Calculated properties

Formula & Symmetry & System & Method & Remark & Result \\
\hline
ordered CaGa$_{2}$Se$_{3.5}$S$_{0.5}$ & Pm, monoclinic & - & r2SCAN & - & density 4.466 g/cm³; mean distance to the nearest neighbour 2.479 Å; lattice constant a 6.118 Å; lattice constant b 10.63 Å; lattice constant c 6.162 Å; β of the conventional cell 118.9 ° \\
PbZnFr$_{2}$ & Cmcm, orthorhombic & - & r2SCAN & - & volume 47.4 Å³ per atom \\
KScP2O7 & P21/c & - & HSE06 & - & calculated band gap 7.11 eV \\
SiB$_{4}$O$_{8}$ & Pba2, orthorhombic & - & r2SCAN & - & formation energy -2.60 eV per atom \\
AlCu$_{2}$S$_{3}$ & Imm2, orthorhombic & - & r2SCAN & - & elastic constant (C44) 44.5 GPa; elastic constant (C55) 43.0 GPa; elastic constant (C66) 16.6 GPa \\
Na4IrO4 & I4/m & at 300 K & r2SCAN & - & lattice thermal conductivity (a) 4.8 W/(m K); lattice thermal conductivity (b) 4.8 W/(m K); lattice thermal conductivity (c) 4.2 W/(m K) \\
LaGa2Al4 & Cmmm & - & r2SCAN & - & width of hyperbolic range 0.00 eV; mean interband ε2 from 800 to 2500 nm 64 \\
non-crystalline Al$_{18.6}$Si$_{17.9}$O$_{63.6}$ & - & - & r2SCAN+rVV10 & a learned potential made the glass & density 2.63 g/cm³ \\
GaAlP2 & I-42d & interstitial P, in the growth that favours it most & r2SCAN with HSE06 band edges & further charges may be stable & formation energy with Fermi level at valence band top (charge +3) 2.48 eV; formation energy with Fermi level at valence band top (charge +2) 2.63 eV; formation energy with Fermi level at valence band top (charge +1) 2.84 eV; formation energy with Fermi level at valence band top (charge 0) 3.66 eV; formation energy with Fermi level at valence band top (charge -1) 5.03 eV \\
GaZnAuNb & Pmmm, orthorhombic & - & r2SCAN & - & plasma frequency 4.34 eV; rms Fermi velocity 5.68 ×10⁵ m/s; resistivity times mean free path 16.0 ×10⁻¹⁶ Ω m²; lowest plasma frequency 3.78 eV; highest plasma frequency 4.65 eV; resistivity times mean free path along best axis 12.9 ×10⁻¹⁶ Ω m² \\
Ti6CoRh & I4/mmm & - & r2SCAN & metallic, and in good metals electrons carry most of the heat & bulk over shear modulus 2.02; longitudinal sound speed 6.20 km/s; transverse sound speed 3.38 km/s; mean sound speed 3.77 km/s; Debye temperature 450 K; minimum lattice thermal conductivity 1.2 W/(m K) \\
monoclinic ZrO2 & P21/c & Cl on O's site next to a vacancy of O & PBE0 & Cl_O–v_O(+5) may not be converged & transition level above valence band (+5/+3) 0.60 eV \\